First-principles data

## tetragonal MgBeH4 (I-4)
DFT-r2SCAN results
total magnetic moment: 0.00 μB/formula unit

## orthorhombic FeCoB2 (Pmc21)
AM05 results
remark: other calculations of this phase find no net moment
net moment: 1.02 μB/formula unit

## tetragonal YNi9Ga4 (I4/mcm)
DFT-PBE results
total magnetization per formula unit: 0.00 μB

## monoclinic CsVWO6 (Cm)
DFT-r2SCAN results
net moment: 0.00 μB/formula unit

## triclinic K2EuSi4O10 (P-1)
DFT-r2SCAN results
magnetic moment: 0.00 μB/formula unit

## YSbTe (P4/nmm)
DFT (LDA) results
magnetic moment: 0.00 μB per formula unit

## monoclinic VFe2Pd6 (C2/m)
DFT-r2SCAN results
total magnetic moment: 5.28 μB per formula unit

## orthorhombic SrCaPb (Pnma)
optB86b-vdW results
net magnetic moment: 0.00 μB/formula unit

## rhombohedral Ba2IrI2 (R-3m)
rev-vdW-DF2 results
remark: the magnetic order is undecided
total magnetic moment: 1.0 μB/formula unit

## RbBe2CN3 (Cmcm)
r2SCAN+rVV10 results
net moment: 0.00 μB/formula unit

## monoclinic Mn2AuBr8 (C2/m)
r2SCAN+U+rVV10 results
net magnetic moment: 9.00 μB per formula unit

## SnSb4 (R-3m)
rev-vdW-DF2 results
total spin moment: 0.00 μB/formula unit